Formula	Space group	Theory	m*_h (2° off [101̄]) [mₑ]	Hole band mass in a direction inclined at 25° to [100] [mₑ]
K2HgAcF8	P-1	r2SCAN meta-GGA	19	44